Simulation summary

Crystal	Space group	Case	Functional	Remark	Result
tetragonal InNi2Sc2	P4/mbm	-	r²SCAN	-	field gradient Vzz (Sc) 2.72 ×10²¹ V/m²; field gradient's asymmetry (Sc) 0.14; quadrupole coupling size (Sc) 14.5 MHz; highest NQR line (Sc) 3.10 MHz; field gradient Vzz (Ni) 7.15 ×10²¹ V/m²; field gradient's asymmetry (Ni) 0.27
orthorhombic AuNdAs2	Pnma	-	r²SCAN	-	mean Bader basin volume (Nd) 19.4 Å³; mean Bader basin volume (Au) 20.1 Å³; mean Bader basin volume (As) 24.1 Å³
orthorhombic Ni3La2 (0 1 0) surface	Cmce	La termination above Ni	r²SCAN	-	outer atoms move out from slab middle (La) 0.04 Å
Zr4GaGe	I422	-	r²SCAN	-	mean interband ε2 from 800 to 2500 nm 31
orthorhombic WTaRbO6	Ima2	-	r²SCAN	-	electron density of states mass 2.0 m_e; effective density of conduction states at 300 K 6.8e+19 per cm³; distance to the next conduction band 0.08 eV; hole mass 2.7 m_e; hole density of states mass 6.6 m_e; effective density of valence states at 300 K 4.3e+20 per cm³
LaIr2/ZnO (000-1) interface	-	-	r2SCAN with HSE06 band edges	this method failed its lab check	electron barrier -0.44 eV; hole barrier 2.94 eV
LaPtCu2	R3m	on the lattice of LaNiCu2	PET-OMat-S (machine-learned potential)	-	lowest optical phonon at the zone centre (negative if imaginary) 92.81 cm⁻¹
C12H21N2NaS	P-1	-	r2SCAN+rVV10	-	shear modulus 5.3 GPa; Young's modulus 13.8 GPa; Poisson ratio 0.30; density 1.26 g/cm³; hydrostatic bulk modulus 11.4 GPa; universal anisotropy index 1.1
tetragonal AlIn2Sb3	I-4m2	antimony antisite on the indium site	r2SCAN+rVV10 with HSE06 band edges	-	transition level above valence band (+2/+1) 0.16 eV; transition level below conduction band (+2/+1) 0.78 eV; transition level above valence band (+1/0) 0.54 eV; transition level below conduction band (+1/0) 0.40 eV
tetragonal SnSiC	I-4m2	-	LAK	doubtful: it includes the strain energy of another functional's geometry	formation energy 0.75 eV per atom
tetragonal platinum(II) sulfide	-	-	r2SCAN + SOC	The undoped crystal's own electrons and holes change the coefficient by 10 μV/K or more up to 10¹⁸ per cm³ at 600 K and up to 10¹⁹ at 900 K, and the second set's often at heavier doping and lower temperature too. Those values, of which some even have their sign reversed, hang on the gap, and on giving electrons and holes the same relaxation time. r2SCAN usually makes a gap too narrow. HSE06 gives these bands a gap of 1.48 eV	undoped Seebeck coefficient (600 K) -96 μV/K; undoped Seebeck coefficient (900 K) -118 μV/K
tetragonal Cr2LuNaO8	I-4m2	-	r2SCAN shifted to the HSE06 gap	-	refractive index at long wavelengths 2.14; electronic permittivity 4.58; refractive index at 589 nm 2.24; birefringence at long wavelengths 0.117; birefringence at 589 nm 0.124; Abbe number 15
ScGeTaO6	P42nm	neutral Sc vacancy, Sc-rich	r²SCAN	-	unrelaxed formation energy 15.66 eV; change of net moment 1 μB
monoclinic Ag5Pt2La4	P2/m	-	r²SCAN	-	states at the Fermi level per eV per atom of its element (La 5d) 1.04; states at the Fermi level per eV per atom of its element (La 4f) 0.11; states at the Fermi level per eV per atom of its element (Pt 5d) 0.13; states at the Fermi level per eV per atom of its element (Ag 4d) 0.041
KNaTaNbS6	P1	-	GGA-PBEsol	-	shear modulus (Hill average) 14.74 GPa; Young's modulus (Hill average) 38.79 GPa; highest zone-centre vibration of the computed cell 450.9 cm⁻¹; energy of mixing from KNaNb2S6 and KNaTa2S6 in the Cm structure 0.373 meV/atom; longitudinal speed of sound in a polycrystal 3.718 km/s
triclinic CoLa6Br10	P-1	-	HSE	-	calculated least direct gap 0.87 eV